La6Al2GeS14 in P3, free holes / r2SCAN+SOC / max. power factor/τ (T = 300 K): 4.9 ×10¹⁰ W/(m K² s) / max. power factor/τ (T = 600 K): 12 ×10¹⁰ W/(m K² s) / max. power factor/τ (T = 900 K): 16 ×10¹⁰ W/(m K² s)
MgZn2TeO6 in C2/c, electrons / r2SCAN+SOC / max. power factor/τ (T = 300 K): 2.3 ×10¹⁰ W/(m K² s) / max. power factor/τ (T = 600 K): 6.4 ×10¹⁰ W/(m K² s) / max. power factor/τ (T = 900 K): 11 ×10¹⁰ W/(m K² s)
Ba3Al2S6 in C2/c, free holes / HSE06+SOC / max. power factor/τ (T = 300 K): 4.7 ×10¹⁰ W/(m K² s) / max. power factor/τ (T = 600 K): 7.5 ×10¹⁰ W/(m K² s) / max. power factor/τ (T = 900 K): 9.4 ×10¹⁰ W/(m K² s)
Sb4Te3 in R-3m, free holes / HSE06+SOC / max. power factor/τ (T = 300 K): 13 ×10¹⁰ W/(m K² s) / max. power factor/τ (T = 600 K): 31 ×10¹⁰ W/(m K² s) / max. power factor/τ (T = 900 K): 35 ×10¹⁰ W/(m K² s)
MgCd2O3 in Cc, holes / r2SCAN+SOC (remark: The undoped crystal's own electrons and holes change the coefficient by 10 μV/K or more up to 10¹⁸ per cm³ at 900 K, and the second set's often at heavier doping and lower temperature too. Those values hang on the gap, and on giving electrons and holes the same relaxation time. r2SCAN usually makes a gap too narrow. HSE06 gives these bands a gap of 2.01 eV) / max. power factor/τ (T = 300 K): 17 ×10¹⁰ W/(m K² s) / max. power factor/τ (T = 600 K): 34 ×10¹⁰ W/(m K² s) / max. power factor/τ (T = 900 K): 41 ×10¹⁰ W/(m K² s)
AuAlTe in C2/m, electrons in the conduction band / HSE06+SOC / max. power factor/τ (T = 300 K): 5.8 ×10¹⁰ W/(m K² s) / max. power factor/τ (T = 600 K): 21 ×10¹⁰ W/(m K² s) / max. power factor/τ (T = 900 K): 40 ×10¹⁰ W/(m K² s)
CaZnSbF in P4/nmm, free holes / HSE06+SOC / max. power factor/τ (T = 300 K): 35 ×10¹⁰ W/(m K² s) / max. power factor/τ (T = 600 K): 68 ×10¹⁰ W/(m K² s) / max. power factor/τ (T = 900 K): 97 ×10¹⁰ W/(m K² s)
ordered BeSn0.5Si0.5P2 in I-4, electrons in the conduction band / r2SCAN+SOC / max. power factor/τ (T = 300 K): 8.1 ×10¹⁰ W/(m K² s) / max. power factor/τ (T = 600 K): 29 ×10¹⁰ W/(m K² s) / max. power factor/τ (T = 900 K): 57 ×10¹⁰ W/(m K² s)
CaGa2S4 in Cccm, electrons / HSE06+SOC / max. power factor/τ (T = 300 K): 12 ×10¹⁰ W/(m K² s) / max. power factor/τ (T = 600 K): 26 ×10¹⁰ W/(m K² s) / max. power factor/τ (T = 900 K): 35 ×10¹⁰ W/(m K² s)
Ba(PF6)F in P-1, electrons in the conduction band / r2SCAN+SOC / max. power factor/τ (T = 300 K): 3.3 ×10¹⁰ W/(m K² s) / max. power factor/τ (T = 600 K): 9.1 ×10¹⁰ W/(m K² s) / max. power factor/τ (T = 900 K): 16 ×10¹⁰ W/(m K² s)
CaSnSiO5 in C2/c, free holes / HSE06+SOC / max. power factor/τ (T = 300 K): 15 ×10¹⁰ W/(m K² s) / max. power factor/τ (T = 600 K): 22 ×10¹⁰ W/(m K² s) / max. power factor/τ (T = 900 K): 24 ×10¹⁰ W/(m K² s)
Ga7Se10 in R32, free holes / r2SCAN+SOC (remark: The holes are so heavy that they may hop rather than move in bands, which the calculation assumes) / max. power factor/τ (T = 300 K): 4.2 ×10¹⁰ W/(m K² s) / max. power factor/τ (T = 600 K): 5.1 ×10¹⁰ W/(m K² s) / max. power factor/τ (T = 900 K): 7.0 ×10¹⁰ W/(m K² s)
Sr5Bi2OS in P4/mmm, free holes / HSE06+SOC / max. power factor/τ (T = 300 K): 3.4 ×10¹⁰ W/(m K² s) / max. power factor/τ (T = 600 K): 7.3 ×10¹⁰ W/(m K² s) / max. power factor/τ (T = 900 K): 11 ×10¹⁰ W/(m K² s)
Hf3SiO8 in P-43m, electrons / HSE06+SOC / max. power factor/τ (T = 300 K): 11 ×10¹⁰ W/(m K² s) / max. power factor/τ (T = 600 K): 27 ×10¹⁰ W/(m K² s) / max. power factor/τ (T = 900 K): 36 ×10¹⁰ W/(m K² s)
strontium hydrogen selenite (Sr(HSeO3)2) in P-1, electrons in the conduction band / r2SCAN+SOC (remark: The electrons are so heavy that they may hop rather than move in bands, which the calculation assumes) / max. power factor/τ (T = 300 K): 10 ×10¹⁰ W/(m K² s) / max. power factor/τ (T = 600 K): 14 ×10¹⁰ W/(m K² s) / max. power factor/τ (T = 900 K): 16 ×10¹⁰ W/(m K² s)
ordered CdSnSb1.5P0.5 in C2, electrons in the conduction band / r2SCAN+SOC (remark: The undoped crystal's own electrons and holes change the coefficient by 10 μV/K or more up to 10¹⁸ per cm³ at 600 K and up to 10¹⁹ at 900 K, and the second set's often at heavier doping and lower temperature too. Those values hang on the gap, and on giving electrons and holes the same relaxation time. r2SCAN usually makes a gap too narrow. HSE06 gives these bands a gap of 0.26 eV) / (S²σ/τ)_max at T = 300 K subject to abs(S) ≥ 100 μV/K: 0.45 ×10¹⁰ W/(m K² s)